Calculated properties

Formula & Symmetry & Theory & Result \\
\hline
HfN & P63/mmc & DFT-PBEsol & conventional cell volume (4 atoms) 47.10 Å³; volume per atom 11.77 Å³ \\
zinc-blende BeSe & F-43m & hybrid DFT (HSE06) & volume of the conventional unit cell (8 atoms) 136.1 Å³ \\
Rb3Na2Y5O10 & P-1 & DFT (r2SCAN) & conventional cell volume (20 atoms) 325.2 Å³; volume per atom 16.26 Å³ \\
w-BN & P63mc & CHGNet 0.3.0 (machine-learned potential) & cell volume 23.86 Å³; number of atoms in the cell 4; volume per atom 5.966 Å³ \\
AcAsN$_3$PZn$_2$ & Cm & DFT (r2SCAN) & unit cell volume 248.2 Å³; number of formula units Z 2; volume per atom 15.51 Å³ \\
Ga$_{11}$Ti$_4$Zn & P4mm & DFT (r2SCAN) & unit-cell volume 244.8 Å³; number of atoms in the cell 16 \\
CrN$_3$Ti$_2$ & C2/c & MACE-MPA-0 (machine-learned potential) & unit cell volume 218.4 Å³; number of atoms in the cell 24 \\
Ag2AuI3 & P3m1 & DFT (r2SCAN) & volume of the unit cell 209.4 Å³; number of atoms in the cell 6; volume per atom 34.90 Å³ \\
LaNbO$_8$Si$_2$ & I$\bar{4}$m2 & DFT (r2SCAN) & cell volume V 284.6 Å³; number of atoms in the cell 24 \\
MoS$_4$Sn & Cm & rVV10 & conventional cell volume (Z = 2) 249.3 Å³ \\
Br$_2$CY$_2$ & P3m1 & r2SCAN+rVV10 & unit cell volume 354.6 Å³; number of atoms in the cell 15 \\
AuCa$_8$Pd$_3$ & P422 & hybrid DFT (HSE06) & cell volume 345.5 Å³; number of atoms in the cell 12 \\
IrNb$_2$PdSi$_2$ & Pmc2$_1$ & DFT-PBEsol & conventional cell volume (12 atoms) 176.4 Å³ \\
B$_{12}$CaN$_8$O$_8$Sr & C2 & hybrid DFT (HSE06) & volume of the conventional unit cell 625.2 Å³; number of formula units Z 2 \\
Am$_3$EuO$_{16}$V$_4$ & P$\bar{4}$m2 & DFT (r2SCAN) & volume of the conventional unit cell 340.1 Å³; number of atoms in the cell 24; volume per atom 14.17 Å³ \\
K2Si4O9 & P-3 & r2SCAN+rVV10 & cell volume V (Z = 1) 237.2 Å³; volume per atom 15.81 Å³ \\
FeNb2O6 & P42/mnm & DFT (r2SCAN) & volume of the conventional unit cell 207.1 Å³; number of formula units Z 2 \\
NOTi$_3$ & Imm2 & DFT (LDA) & cell volume 107.2 Å³; number of formula units Z 2 \\
As$_4$Mn$_4$Th & P2/m & DFT (r2SCAN) & unit cell volume 212.8 Å³; number of formula units Z 1 \\
Bi$_2$InMgRb & I$\bar{4}$m2 & r2SCAN+rVV10 & cell volume (10 atoms) 342.1 Å³ \\
FeSi-type ruthenium monosilicide & P2$_1$3 & hybrid DFT (HSE06) & conventional cell volume 102.7 Å³; number of formula units Z 4 \\
Ba$_4$O$_{12}$Ta$_3$Ti & P4/mmm & DFT (r2SCAN) & conventional cell volume 270.6 Å³; number of formula units Z 1 \\
HoLa$_2$Rb$_3$Te$_6$ & C2/m & r2SCAN+rVV10 & unit cell volume (24 atoms) 937.7 Å³ \\
LiMg2Cu3 & P63/mmc & DFT (r2SCAN) & unit cell volume 173.0 Å³; number of atoms in the cell 12; volume per atom 14.42 Å³ \\
InGaPBi & P3m1 & DFT-PBEsol & conventional cell volume 112.5 Å³; number of atoms in the cell 4 \\
AlB$_5$N$_5$P & P3m1 & PBE+D3(BJ) & volume of the conventional unit cell 120.9 Å³; number of formula units Z 1 \\
body-centered cubic niobium metal & - & optB88-vdW & cell volume 36.07 Å³; number of atoms in the cell 2; volume per atom 18.03 Å³ \\
BBe$_4$LiN$_4$ & Pmmn & DFT (r2SCAN) & unit cell volume (Z = 2) 134.2 Å³ \\
Ba$_3$Bi$_3$La$_2$ & P$\bar{4}$m2 & MACE-MPA-0 (machine-learned potential) & volume of the conventional unit cell (8 atoms) 344.4 Å³ \\
AlBInP$_3$ & P3m1 & hybrid DFT (HSE06) & unit cell volume 114.4 Å³; number of formula units Z 1 \\
Ag$_4$NaSb$_2$ & R$\bar{3}$m & PET-MAD-S 1.6 (machine-learned potential) & volume of the conventional unit cell (hexagonal axes) 470.3 Å³; number of atoms in the cell 21 \\
Ge2Pb5C & Pmm2 & DFT-PBEsol & cell volume 211.7 Å³; number of formula units Z 1; volume per atom 26.46 Å³ \\